crystal & symmetry & case & theory & remark & result \\
\hline
Rb$_3$SrMg$_2$Cl$_9$ & P$\bar{3}$m1, no. 164 & - & r²SCAN+rVV10 shifted to the HSE06 gap & - & RI (long-wavelength limit) 1.65; ε$_{inf}$ 2.72; refractive index n (λ = 589 nm) 1.67; optical birefringence (λ → ∞) 0.004; birefringence at 589 nm 0.004; Abbe no. 50 \\
RbCa(CO$_3$)F & P$\bar{6}$2m, no. 189 & - & r2SCAN meta-GGA & without LO-TO splitting & top zone-centre optical mode 1498 cm⁻¹ \\
Cs$_3$Np$_3$SnS$_8$ & R$\bar{3}$m, no. 166 & - & r²SCAN+rVV10 & - & average Bader charge of Cs 0.81 e; average Bader charge of Np 1.94 e; average Bader charge of Sn 1.37 e; average Bader charge of S -1.20 e \\
MgZr$_4$ & I4/m, no. 87 & - & r2SCAN meta-GGA & - & shear modulus G 36.0 GPa; elastic modulus 93.9 GPa; Poisson ratio (ν) 0.30; ρ 5.64 g/cm^3; K 79.8 GPa; universal elastic anisotropy (A$_U$) 1.1 \\
FeAu$_5$ & C2/m, no. 12 & - & r2SCAN meta-GGA & - & net magnetic moment μ 0.55 μB/atom \\
Y$_5$AgSe$_4$ & C2/m, no. 12 & - & r2SCAN meta-GGA & - & elastic stiffness constant C$_{44}$ 34.7 GPa; elastic stiffness constant C$_{55}$ 43.4 GPa; elastic stiffness constant C$_{66}$ 65.8 GPa; elastic stiffness constant C$_{15}$ -9.1 GPa; elastic stiffness constant C$_{25}$ -20.1 GPa; elastic stiffness constant C$_{35}$ 21.4 GPa \\
BaSi0.875Ge0.125O3 & P212121 & random alloy & HSE06 hybrid DFT & - & calculated energy gap including spin-orbit interaction 6.16 eV; calculated direct gap E$_g$^dir 6.34 eV; calculated bandgap bowing coefficient b 1.02 eV \\
Ba$_2$LuRuO$_6$ & Fm$\bar{3}$m, no. 225 & starting from the R$\bar{3}$ structure & HSE06 hybrid DFT & not the ground state & calculated bandgap energy 2.07 eV \\
cubic Co₃O₄ (110) on a rhombohedral LiCoO₂ (101̄4) substrate, coincidence cell 2 & - & - & r²SCAN+rVV10 with HSE06 band edges & - & VBO (film relative to the substrate) 0.0214 eV; CBO (film relative to the substrate) -1.03 eV \\
KTi₅Se₈ (potassium titanium selenide) & C2/m & (40-1) surface, top layer half a layer of Se, then Ti and, on the other side, top layer half a layer of Se, then Se and Se & r2SCAN meta-GGA & - & averaged surface energy E$_{surf}$ 0.48 J m-2; mean direction-averaged surface stress (tensile positive) 0.6 N/m \\
HfZr$_3$CN$_3$ & Pmm2, no. 25 & - & DFT (PBEsol) & - & a-axis length 3.231 Å; cell parameter along the b axis 4.561 Å; c-axis length 6.474 Å; ρ 8.809 g/cm^3; average nearest-neighbor distance 2.270 Å \\
CaSnSSe & Pmm2, no. 25 & - & PET-OMAD-S (machine-learned potential) & - & minimum optical phonon frequency ω$_{min}$ at the Γ point (imaginary modes negative) 32.95 cm⁻¹ \\
BaMgIn & C2/m, no. 12 & - & r2SCAN meta-GGA & - & interband part of Im ε(ω) at a photon energy of 0.5 eV 37; interband part of Im ε(ω) at a photon energy of 0.75 eV 25; interband part of Im ε(ω) at a photon energy of 1 eV 20; interband part of Im ε(ω) at a photon energy of 1.25 eV 21; interband part of Im ε(ω) at a photon energy of 1.5 eV 21; interband part of Im ε(ω) at a photon energy of 2 eV 19 \\
Y2PtIn3 & Pmm2 & - & r2SCAN meta-GGA & - & volume-normalized absorption cross section of a small nanosphere in water (400–700 nm) 17 μm²/μm³; volume-normalized absorption cross section of a small nanosphere in water (700–1350 nm) 5.6 μm²/μm³ \\
ZrPtGe(001)/Ba$_2$ZnSb$_2$(110) stack & - & - & r²SCAN+rVV10 & this method failed a lab check: work of separation & work of separation 1.28 J m-2 \\
Ni5HfO4(BO3)2 & Pnma & - & r²SCAN+U & - & maximum altermagnetic spin splitting 0.06 eV; mean altermagnetic band splitting 0.006 eV; stabilization energy of the best altermagnetic state over the best non-altermagnetic state 1.1 meV per magnetic atom \\